DFT results

Q: What does r2SCAN meta-GGA give for intermetallic Zr$_4$Pd$_7$Ga$_6$ (space group Im$\bar{3}$m, #229)?
A: The unscreened plasma energy of free electrons is 2.45 eV, the lowest plasmon is 14.62 eV, the sunlight absorbed by an opaque piece is 44 %, the daylight through a 10 nm film is 27 % and the mean interband ε2 from 800 to 2500 nm is 46.

Q: What does r2SCAN meta-GGA give for MgPd3Sn (space group C2/c)?
A: The unscreened plasma energy of free electrons is 6.26 eV, the least unscreened plasma energy over polarisations is 4.78 eV, the plasmonic quality −ε1/ε2 at 633 nm is 0.85, the sunlight absorbed by an opaque piece is 32 %, the daylight through a 10 nm film is 44 % and the width of hyperbolic range is 0.00 eV.

Q: What does r2SCAN meta-GGA give for intermetallic Ho$_6$Ni$_2$Sn (space group Immm, #71)?
A: The unscreened plasma energy of free electrons is 1.67 eV, the least unscreened plasma energy over polarisations is 1.54 eV, the lowest plasmon is 13.46 eV, the plasmonic quality −ε1/ε2 at 633 nm is 0.12, the sunlight absorbed by an opaque piece is 44 % and the daylight through a 10 nm film is 28 %.

Task: estimate the r2SCAN+rVV10 result for SnTe5 (space group P2/m).
Answer: unscreened plasma energy of free electrons 4.33 eV, least unscreened plasma energy over polarisations 3.74 eV, lowest plasmon 16.80 eV, plasmonic quality −ε1/ε2 at 633 nm 0.37, sunlight absorbed by an opaque piece 30 % and daylight through a 10 nm film 12 %

Q: What does r2SCAN meta-GGA give for intermetallic La$_2$Mg$_4$RuAg (space group Amm2, #38)?
A: The unscreened plasma energy of free electrons is 3.07 eV, the least unscreened plasma energy over polarisations is 2.16 eV, the lowest plasmon is 10.61 eV, the plasmonic quality −ε1/ε2 at 633 nm is 0.29, the sunlight absorbed by an opaque piece is 40 % and the daylight through a 10 nm film is 28 %.

Task: estimate the r2SCAN meta-GGA result for TiVB4 (space group P6/mmm).
Answer: unscreened plasma energy of free electrons 5.67 eV, least unscreened plasma energy over polarisations 5.40 eV, sunlight absorbed by an opaque piece 41 %, daylight through a 10 nm film 24 %, width of hyperbolic range 0.00 eV and mean interband ε2 from 800 to 2500 nm 30

Q: What does r2SCAN meta-GGA give for Zr6Ru5Pd (space group Immm)?
A: The unscreened plasma energy of free electrons is 3.60 eV, the least unscreened plasma energy over polarisations is 3.49 eV, the lowest plasmon is 11.66 eV, the sunlight absorbed by an opaque piece is 43 %, the daylight through a 10 nm film is 27 % and the width of hyperbolic range is 0.00 eV.

Task: estimate the r2SCAN+rVV10 result for Sr$_2$La$_4$As$_3$O$_2$ (space group I4/mmm, #139).
Answer: unscreened plasma energy of free electrons 2.54 eV, least unscreened plasma energy over polarisations 0.24 eV, lowest plasmon 11.76 eV, sunlight absorbed by an opaque piece 65 %, daylight through a 10 nm film 61 % and width of hyperbolic range 0.09 eV

Q: What does r2SCAN meta-GGA give for intermetallic Sr$_4$LaAg$_5$ (space group P4/mmm, #123)?
A: The unscreened plasma energy of free electrons is 4.16 eV, the least unscreened plasma energy over polarisations is 3.69 eV, the lowest plasmon is 10.14 eV, the plasmonic quality −ε1/ε2 at 633 nm is 0.18, the sunlight absorbed by an opaque piece is 40 % and the daylight through a 10 nm film is 44 %.

Task: estimate the r2SCAN meta-GGA result for PdInGa5 (space group P4/mmm).
Answer: unscreened plasma energy of free electrons 8.27 eV, least unscreened plasma energy over polarisations 7.78 eV, lowest plasmon 13.24 eV, plasmonic quality −ε1/ε2 at 633 nm 1.7, sunlight absorbed by an opaque piece 14 % and daylight through a 10 nm film 13 %

Task: estimate the r2SCAN meta-GGA result for Ba2Au3ZnGa4 (space group P-4m2).
Answer: unscreened plasma energy of free electrons 4.56 eV, least unscreened plasma energy over polarisations 3.63 eV, lowest plasmon 11.07 eV, plasmonic quality −ε1/ε2 at 633 nm 0.46, sunlight absorbed by an opaque piece 36 % and daylight through a 10 nm film 25 %

Q: What does r2SCAN meta-GGA give for ZrPd6Zn (space group P4/mmm)?
A: The unscreened plasma energy of free electrons is 4.19 eV, the least unscreened plasma energy over polarisations is 3.46 eV, the lowest plasmon is 9.42 eV, the sunlight absorbed by an opaque piece is 42 %, the daylight through a 10 nm film is 11 % and the width of hyperbolic range is 0.00 eV.

Q: What does r2SCAN meta-GGA give for Ti2IrPt (space group P4/mmm)?
A: The unscreened plasma energy of free electrons is 4.66 eV, the least unscreened plasma energy over polarisations is 3.75 eV, the lowest plasmon is 12.41 eV, the sunlight absorbed by an opaque piece is 41 %, the daylight through a 10 nm film is 19 % and the width of hyperbolic range is 0.00 eV.

Task: estimate the r2SCAN meta-GGA result for palladium zinc silicide (Pd$_6$Zn$_5$Si) (space group Immm, #71).
Answer: unscreened plasma energy of free electrons 6.00 eV, least unscreened plasma energy over polarisations 5.05 eV, lowest plasmon 14.91 eV, plasmonic quality −ε1/ε2 at 633 nm 0.94, sunlight absorbed by an opaque piece 32 % and daylight through a 10 nm film 45 %

Task: estimate the r2SCAN+rVV10 result for francium thallium silver iodide (Fr$_2$TlAgI$_6$) (space group Fm$\bar{3}$m, #225).
Answer: unscreened plasma energy of free electrons 1.66 eV, lowest plasmon 13.02 eV, sunlight absorbed by an opaque piece 79 %, daylight through a 10 nm film 82 % and mean interband ε2 from 800 to 2500 nm 6.4

Task: estimate the r2SCAN meta-GGA result for intermetallic Y$_4$RhAl (space group F$\bar{4}$3m, #216).
Answer: unscreened plasma energy of free electrons 1.26 eV, lowest plasmon 12.40 eV, sunlight absorbed by an opaque piece 43 %, daylight through a 10 nm film 23 % and mean interband ε2 from 800 to 2500 nm 42

Q: What does r2SCAN+rVV10 give for Y3AsTe2 (space group P-3m1)?
A: The unscreened plasma energy of free electrons is 4.31 eV, the lowest plasmon is 1.70 eV, the width of clear window above plasmon is 0.00 eV, the sunlight absorbed by an opaque piece is 53 %, the daylight through a 10 nm film is 71 % and the width of hyperbolic range is 0.00 eV.

Task: estimate the r2SCAN meta-GGA result for Mg2Pd3Si2 (space group R3m).
Answer: unscreened plasma energy of free electrons 5.48 eV, least unscreened plasma energy over polarisations 4.77 eV, lowest plasmon 2.67 eV, width of clear window above plasmon 0.00 eV, plasmonic quality −ε1/ε2 at 633 nm 1.2 and sunlight absorbed by an opaque piece 34 %

Task: estimate the r2SCAN meta-GGA result for intermetallic SrAg$_3$In$_2$ (space group P6$_3$/mmc, #194).
Answer: unscreened plasma energy of free electrons 5.40 eV, least unscreened plasma energy over polarisations 4.24 eV, lowest plasmon 8.71 eV, plasmonic quality −ε1/ε2 at 633 nm 0.45, sunlight absorbed by an opaque piece 32 % and daylight through a 10 nm film 27 %

Task: estimate the r2SCAN meta-GGA result for intermetallic ScPd$_5$ (space group Cmmm, #65).
Answer: unscreened plasma energy of free electrons 4.68 eV, least unscreened plasma energy over polarisations 4.32 eV, lowest plasmon 8.74 eV, sunlight absorbed by an opaque piece 39 %, daylight through a 10 nm film 21 % and width of hyperbolic range 0.00 eV

Task: estimate the r2SCAN meta-GGA result for palladium copper antimonide (Pd$_6$CuSb) (space group C2/m, #12).
Answer: unscreened plasma energy of free electrons 4.64 eV, least unscreened plasma energy over polarisations 4.14 eV, plasmonic quality −ε1/ε2 at 633 nm 0.47, sunlight absorbed by an opaque piece 35 %, daylight through a 10 nm film 24 % and width of hyperbolic range 0.00 eV

Q: What does r2SCAN meta-GGA give for intermetallic WMnRuAl (space group F$\bar{4}$3m, #216)?
A: The unscreened plasma energy of free electrons is 2.29 eV, the lowest plasmon is 22.91 eV, the interband onset is 0.49 eV, the sunlight absorbed by an opaque piece is 43 %, the daylight through a 10 nm film is 8 % and the mean interband ε2 from 800 to 2500 nm is 5.5.

Q: What does r2SCAN meta-GGA give for zirconium iridium germanide (Zr$_2$Ir$_3$Ge) (space group R$\bar{3}$m, #166)?
A: The unscreened plasma energy of free electrons is 4.58 eV, the least unscreened plasma energy over polarisations is 3.77 eV, the lowest plasmon is 15.84 eV, the sunlight absorbed by an opaque piece is 40 %, the daylight through a 10 nm film is 22 % and the width of hyperbolic range is 0.00 eV.

Q: What does r2SCAN meta-GGA give for CuAu3Al2 (space group Imma)?
A: The unscreened plasma energy of free electrons is 7.66 eV, the least unscreened plasma energy over polarisations is 7.35 eV, the lowest plasmon is 15.98 eV, the plasmonic quality −ε1/ε2 at 633 nm is 0.65, the sunlight absorbed by an opaque piece is 25 % and the daylight through a 10 nm film is 21 %.

Task: estimate the r2SCAN meta-GGA result for intermetallic ScNi$_9$Zn$_2$ (space group P4/mmm, #123).
Answer: unscreened plasma energy of free electrons 3.90 eV, least unscreened plasma energy over polarisations 3.13 eV, lowest plasmon 11.48 eV, plasmonic quality −ε1/ε2 at 633 nm 0.59, sunlight absorbed by an opaque piece 35 % and daylight through a 10 nm film 23 %

Task: estimate the r2SCAN meta-GGA result for La5Au4In (space group P4/mmm).
Answer: unscreened plasma energy of free electrons 4.25 eV, least unscreened plasma energy over polarisations 4.05 eV, lowest plasmon 10.71 eV, plasmonic quality −ε1/ε2 at 633 nm 0.33, sunlight absorbed by an opaque piece 38 % and daylight through a 10 nm film 30 %

Q: What does r2SCAN meta-GGA give for intermetallic Hf$_2$AuZn (space group P4/mmm, #123)?
A: The unscreened plasma energy of free electrons is 5.48 eV, the least unscreened plasma energy over polarisations is 5.03 eV, the lowest plasmon is 13.93 eV, the plasmonic quality −ε1/ε2 at 633 nm is 0.25, the sunlight absorbed by an opaque piece is 40 % and the daylight through a 10 nm film is 37 %.

Q: What does r2SCAN meta-GGA give for intermetallic MgNiSn (space group F$\bar{4}$3m, #216)?
A: The unscreened plasma energy of free electrons is 7.04 eV, the lowest plasmon is 14.30 eV, the plasmonic quality −ε1/ε2 at 633 nm is 0.77, the sunlight absorbed by an opaque piece is 31 %, the daylight through a 10 nm film is 44 % and the mean interband ε2 from 800 to 2500 nm is 17.

Q: What does r2SCAN meta-GGA give for tantalum niobium gallium carbide (TaNbGaC) (space group P$\bar{6}$m2, #187)?
A: The unscreened plasma energy of free electrons is 4.73 eV, the least unscreened plasma energy over polarisations is 2.76 eV, the lowest plasmon is 20.91 eV, the sunlight absorbed by an opaque piece is 47 %, the daylight through a 10 nm film is 25 % and the width of hyperbolic range is 0.00 eV.

Task: estimate the r2SCAN meta-GGA result for zirconium selenide (Zr$_3$Se) (space group Pnma, #62).
Answer: unscreened plasma energy of free electrons 2.40 eV, least unscreened plasma energy over polarisations 2.30 eV, lowest plasmon 18.59 eV, sunlight absorbed by an opaque piece 43 %, daylight through a 10 nm film 19 % and width of hyperbolic range 0.00 eV

Task: estimate the r2SCAN meta-GGA result for intermetallic ZrPdPtAu (space group I$\bar{4}$m2, #119).
Answer: unscreened plasma energy of free electrons 4.55 eV, least unscreened plasma energy over polarisations 4.37 eV, lowest plasmon 11.65 eV, interband onset 0.70 eV, sunlight absorbed by an opaque piece 49 % and daylight through a 10 nm film 19 %

Task: estimate the r2SCAN meta-GGA result for intermetallic Co$_4$Ni$_4$Rh (space group I4/mmm, #139).
Answer: unscreened plasma energy of free electrons 6.08 eV, least unscreened plasma energy over polarisations 5.99 eV, plasmonic quality −ε1/ε2 at 633 nm 0.36, sunlight absorbed by an opaque piece 29 %, daylight through a 10 nm film 17 % and width of hyperbolic range 0.00 eV